Simulation summary

Within DFT (PBE), Sc2B3C5 (Amm2) is found to have a unit-cell volume of 181.0 Å³, a number of atoms in the cell of 20 and a volume per atom of 9.050 Å³.
Within MACE-MPA-0 (machine-learned potential), ZrZn2Al (#123) is found to have a cell volume V (Z = 1) of 67.21 Å³.